{"compound": "tetragonal Fr2PdF5", "space_group": "P4/mmm", "method": "r²SCAN shifted to the HSE06 gap", "computed onset above band gap [eV]": 0.03, "onset of direct absorption at 10 per μm [eV]": 3.01, "direct absorption at 589 nm [per μm]": 0.00, "efficiency of an ideal solar cell 0.5 μm thick by direct absorption [%]": 4.5}
{"compound": "monoclinic Co2NpBr8", "space_group": "C2/m", "method": "r²SCAN+U+rVV10 shifted to the HSE06 gap", "computed onset above band gap [eV]": 0.17, "onset of direct absorption at 10 per μm [eV]": 2.28, "direct absorption at 589 nm [per μm]": 1.2, "efficiency of an ideal solar cell 0.5 μm thick by direct absorption [%]": 19.5}
{"compound": "monoclinic CuMnP2O7", "space_group": "C2", "method": "r²SCAN+U shifted to the HSE06 gap", "computed onset above band gap [eV]": 0.04, "onset of direct absorption at 10 per μm [eV]": 2.21, "direct absorption at 589 nm [per μm]": 0.00, "efficiency of an ideal solar cell 0.5 μm thick by direct absorption [%]": 12.6}
{"compound": "UI3Br", "space_group": "Cmcm", "method": "r²SCAN+rVV10 shifted to the HSE06 gap", "computed onset above band gap [eV]": 0.44, "onset of direct absorption at 10 per μm [eV]": 3.37, "direct absorption at 589 nm [per μm]": 0.00, "efficiency of an ideal solar cell 0.5 μm thick by direct absorption [%]": 4.3}